Simulation summary

SG4 gives Se2 Sr2 Te1 (space group I4/mmm) a cell volume of 296.2 Å³ and a number of atoms in the cell of 10.
HSE06 predicts that Bi1 Ga1 O6 Te1 (space group P-31c) has a unit cell volume of 230.6 Å³ and a number of atoms in the cell of 18.
r²SCAN predicts that Pt1 Ru1 W2 (space group I4/mmm) has a unit cell volume (Z = 2) of 119.5 Å³ and a volume per atom of 14.94 Å³.
r2SCAN+rVV10 gives ZnAl2GeSe6 (space group Cc) a unit cell volume (40 atoms) of 1068 Å³.